First-principles data

When Ti8GeSi7 (P-1) is calculated with r²SCAN, the Fermi-level density of states is 0.24 per eV per atom.
We ran r²SCAN on Am1 Cl1 O1 (P4/nmm) and found that its Fermi-level density of states is 0.33 per eV per atom.
When Mg16 Sn1 Zn12 (Cm) is calculated with r²SCAN, the Fermi-level density of states is 0.32 per eV per atom.
We ran r²SCAN on Mn3CoIr12 (P4/mmm) and found that its Fermi-level density of states is 0.87 per eV per atom.
When La2Ni4InSi3 (P-4m2) is calculated with r²SCAN, the Fermi-level density of states is 0.67 per eV per atom.
When Al1 Ru2 Sn1 (P4/mmm) is calculated with r²SCAN, the Fermi-level density of states is 0.32 per eV per atom.
We ran r²SCAN on In1 Rh5 Sc2 Si2 (P4/mbm) and found that its Fermi-level density of states is 0.36 per eV per atom.
We ran r²SCAN on ScCo2Al (Fm-3m) and found that its Fermi-level density of states is 0.31 per eV per atom.
We ran r²SCAN on Zr4RhCu (I422) and found that its Fermi-level density of states is 1.07 per eV per atom.
We ran r²SCAN on C1 Pb1 Y3 (Pm-3m) and found that its Fermi-level density of states is 0.45 per eV per atom.
When Sc3RhInAl2Ge2 (Amm2) is calculated with r²SCAN, the Fermi-level density of states is 0.33 per eV per atom.
When In1 Ni1 Se2 (Cc) is calculated with r²SCAN, the Fermi-level density of states is 0.16 per eV per atom.
We ran r²SCAN on B3 Fe1 Mo3 (Cmcm) and found that its Fermi-level density of states is 0.41 per eV per atom.
When Co1 Ga5 Ta1 (P4/mmm) is calculated with r²SCAN, the Fermi-level density of states is 0.37 per eV per atom.
We ran r²SCAN on Al3 Hf1 Zn2 (Cmmm) and found that its Fermi-level density of states is 0.25 per eV per atom.
We ran r²SCAN on Al3 Cu1 Ge2 Ti3 (P-62m) and found that its Fermi-level density of states is 0.34 per eV per atom.